{"formula": "tetragonal Cr3Sr2As2O2", "sg": "I4/mmm", "xc": "r2SCAN", "d ln μ/d ln V of the magnetic moment μ": 0.42, "incompressibility K [GPa]": 68.4}
{"formula": "tetragonal Ir2MnMg", "sg": "P4/mmm", "xc": "r2SCAN", "d ln μ/d ln V of the magnetic moment μ": 0.76, "incompressibility K [GPa]": 191}
{"formula": "orthorhombic AuLa4Te3", "sg": "Cmmm", "xc": "r²SCAN+rVV10", "d ln μ/d ln V of the magnetic moment μ": 5.87, "incompressibility K [GPa]": 58.2}
{"formula": "tetragonal Co2TmGe2", "sg": "I4/mmm", "xc": "r2SCAN", "remark": "4f moments left out", "d ln μ/d ln V of the magnetic moment μ": 8.78, "incompressibility K [GPa]": 116}
{"formula": "tetragonal Ga4AuTi5", "sg": "P4/mmm", "xc": "r2SCAN", "d ln μ/d ln V of the magnetic moment μ": 3.47, "incompressibility K [GPa]": 129}
{"formula": "orthorhombic IrCoCa2N2", "sg": "Pmmm", "xc": "r2SCAN", "d ln μ/d ln V of the magnetic moment μ": 0.59}
{"formula": "Ta2VSn", "sg": "Ama2", "xc": "r2SCAN", "d ln μ/d ln V of the magnetic moment μ": 4.32}
{"formula": "tetragonal ZnMgScLa", "sg": "P4mm", "xc": "r2SCAN", "d ln μ/d ln V of the magnetic moment μ": 4.33, "incompressibility K [GPa]": 48.0}
{"formula": "ScRhIr2B2", "sg": "Cmmm", "xc": "r2SCAN", "d ln μ/d ln V of the magnetic moment μ": 1.35, "incompressibility K [GPa]": 258}
{"formula": "monoclinic Mo2V4Ti3", "sg": "C2/m", "xc": "r2SCAN", "d ln μ/d ln V of the magnetic moment μ": 6.45, "incompressibility K [GPa]": 146}
{"formula": "Ni3VSe4", "sg": "P-43m", "xc": "r2SCAN", "d ln μ/d ln V of the magnetic moment μ": 0.78, "incompressibility K [GPa]": 43.4}
{"formula": "Y5PdIn4", "sg": "P4/mmm", "xc": "r2SCAN", "d ln μ/d ln V of the magnetic moment μ": 0.39, "incompressibility K [GPa]": 66.5}